First-principles data

TlFr2As (space group Amm2) by r2SCAN+rVV10 → b-axis electron effective mass 0.39 m₀, effective mass of electrons along the crystallographic a axis 0.52 m₀, electron effective mass along the c axis 1.4 m₀
SrVB2O6 (space group P-1) by r2SCAN+U → b-axis electron effective mass 1.8 m₀, electron effective mass m* along a direction tilted 24° from the reciprocal axis a* 19 m₀
C8H12O6P2 (space group P21/c) by r2SCAN+rVV10 → electron effective mass along a direction 15° from [100] 2.2 m₀, b-axis electron effective mass 7.0 m₀, m_e* at 15° from the ab-plane normal 7.6 m₀
Ga2CaBa2P4 (space group C2/m) by r2SCAN+rVV10 → b-axis electron effective mass 0.14 m₀, electron effective mass in a direction tilted 8 degrees from the c axis 0.83 m₀, electron effective mass m* along a direction tilted 8° from the reciprocal axis a* 1.7 m₀